Computed values

r2SCAN meta-GGA predicts that ZnSiO3 (space group Ibam) (+1% uniaxial strain along [001]) (remark: without LO-TO splitting) has a highest optical phonon frequency at Γ of 1109 1/cm.
r2SCAN meta-GGA predicts that tetragonal AgNaF₄ (space group I4/mcm, No. 140) (at 300 K) has a third- to second-order force ratio F3/F2 in percent at classical thermal displacements of 20, a % of heat-carrying phonon scattering from 4ph processes of 17 and a percentage of lattice thermal conductivity from wave-like tunnelling of 17.
r²SCAN + spin-orbit coupling predicts that electrons in Nd2O2(O2) (space group C2/m) has a (PF/τ)_max (300 K) of 15 ×10¹⁰ W/(m K² s), a (PF/τ)_max (600 K) of 37 ×10¹⁰ W/(m K² s) and a (PF/τ)_max (900 K) of 50 ×10¹⁰ W/(m K² s).
r²SCAN+U predicts that Li2FeO3 (space group C2/m) has a heat of formation of -1.86 eV/atom.